DFT results

We ran r2SCAN meta-GGA on CrCo2Ir [Cmcm] and found that its size of the Co NMR quadrupolar coupling C_Q is 13.4 MHz and its highest nuclear quadrupole resonance frequency of cobalt is 2.82 MHz. We ran optB88-vdW on strontium peroxide [I4/mmm, No. 139] and found that its lattice parameter along the a axis is 3.543 Å and its c lattice constant is 6.725 Å. Experimentally, it has a = 3.568, c = 6.616 Å (tetragonal). When a sheet of CdBr2 [P63mc] (1 layer) is calculated with rVV10, the cleaving energy is 0.26 J/m². When Ir2FeAl intermetallic [P4/mmm, No. 123] is calculated with r2SCAN meta-GGA, the resistivity–mean free path product along the worst axis is 159 ×10⁻¹⁶ Ω m². When ordered Sr0.8Ca0.2 [R-3m, No. 166] is calculated with r2SCAN meta-GGA, the crystallographic density D_x is 2.39 g/cc, the B is 13.1 GPa, the longitudinal speed of sound is 2.95 km s⁻¹, the Debye velocity is 1.75 km s⁻¹ and the Debye temperature is 137 K. We ran r2SCAN meta-GGA on Ba6NiZn [P-31c] and found that its energy above hull (E_hull) is 60 meV/atom, its atomization energy per atom is 2.30 eV per atom and its crystallographic density D_x is 3.76 g/cc. We ran r2SCAN+rVV10 with HSE06 band edges on the cubic ZnGa2O4(111)/orthorhombic ScAlN2(100) [wurtzite (11-20)] heterojunction, lattice match 2 and found that its valence band offset of ZnGa2O4 with respect to ScAlN2 is -3.23 eV and its conduction band offset of ZnGa2O4 with respect to ScAlN2 is -3.02 eV. We ran r2SCAN+SOC on electron carriers in calcium bismuth zirconium oxide CaBi2ZrO6 [R3, No. 146] and found that its Seebeck coefficient at room temperature and a carrier concentration of 1e+18 cm⁻³ is -583 μV K⁻¹, its Seebeck coefficient at room temperature and a carrier concentration of 1e+19 cm⁻³ is -385 μV K⁻¹, its Seebeck coefficient at room temperature and a carrier concentration of 1e+20 cm⁻³ is -194 μV K⁻¹ and its Seebeck coefficient at room temperature and a carrier concentration of 1e+21 cm⁻³ is -53 μV K⁻¹. We ran r2SCAN meta-GGA on potassium zirconate [Pnma, No. 62] (at 300 K) and found that its median mean free path Λ of thermal energy carriers is 4.2 nm, its v_median of heat-carrying phonons is 2.9 km s⁻¹ and its τ_median of heat-conducting phonons is 1.1 ps. When the europium dysprosium sulfide EuDy2S4 [Pnma, No. 62] is calculated with r2SCAN meta-GGA, the average on-site IFC (Eu) is 64 N/m, the average on-site IFC (Dy) is 137 N/m and the average on-site IFC (S) is 105 N/m. When a vacant aluminum site in chalcopyrite In0.5Al0.5As (in the growth that favours it most) is calculated with r2SCAN+rVV10 with HSE06 band edges (remark: further charges may be stable), the E_form (E_F at midgap) is 2.71 eV. When KY(SeO3)2 [Pnma, No. 62] is calculated with r2SCAN meta-GGA, the average Bader volume of K is 20.1 Å³, the average Bader volume of Y is 12.6 Å³, the average Bader volume of Se is 17.1 Å³ and the average Bader volume of O is 16.7 Å³.